Computed values

Hg2Mg3Pd4 in P-3m1 by r²SCAN => conventional cell volume 152.0 Å³, number of atoms in the cell 9, volume per atom 16.89 Å³
AlB2GaSb4 in Amm2 by r²SCAN => unit-cell volume 373.9 Å³, number of formula units Z 2
AuScZn2 in Fm-3m by PET-MAD-S 1.6 (machine-learned potential) => unit cell volume (16 atoms) 257.2 Å³
Co6MoTa in P-6m2 by LDA => conventional cell volume 88.29 Å³, number of formula units Z 1
AgAuSb2 in Cmmm by LDA => conventional cell volume 172.2 Å³, number of formula units Z 2, volume per atom 21.53 Å³
Cu2IrMg in P4/mmm by GGA-PBEsol => volume of the unit cell (4 atoms) 52.61 Å³
MoSeS in C2/m by r2SCAN+D3(BJ) => unit cell volume (Z = 8) 461.8 Å³
quartz-type germanium dioxide by r²SCAN => cell volume V (Z = 3) 122.3 Å³